Calculated properties

| Compound | Symmetry | Theory | Remark | Result |
|---|---|---|---|---|
| Pb$_4$CdTe$_5$ | No. 166 | DFT (LDA) | - | unit cell volume (hexagonal axes, Z = 3) 926.9 Å³ |
| V$_3$WSb$_4$O$_{20}$ | No. 3 | r2SCAN+rVV10 | - | unit-cell volume (28 atoms) 344.1 Å³ |
| NiCu$_4$Al$_2$ | No. 107 | EAM (force field) | doubtful: it relaxed to a cell whose proportions differ from the given one's by over 8% | conventional cell volume (14 atoms) 187.1 Å³ |
| MgLaAlO$_4$ | No. 107 | DFT-PBE | - | conventional cell volume (14 atoms) 172.8 Å³; volume per atom 12.34 Å³ |